Calculated properties

Q: What does r²SCAN give for CaZnGe2N4 [#82]?
A: The heat capacity at 50 K and constant volume is 20.8 J/(mol K), the heat capacity at 100 K and constant volume is 58.4 J/(mol K), the heat capacity at 200 K and constant volume is 112.8 J/(mol K), the heat capacity at 298 K and constant volume is 144.8 J/(mol K), the heat capacity at 600 K and constant volume is 181.6 J/(mol K) and the heat capacity at 1000 K and constant volume is 192.8 J/(mol K).

Q: What does r²SCAN give for Ti4CoAu [#123]?
A: The E_hull is 73 meV atom⁻¹, the cohesive energy E_c is 4.80 eV per atom, the DOS at the Fermi level is 0.54 per eV per atom, the band-structure Sommerfeld coefficient γ_band is 7.62 mJ/(mol K²), the D_calc is 7.90 g/cm³ and the ΔE_f with SOC is -0.332 eV per atom.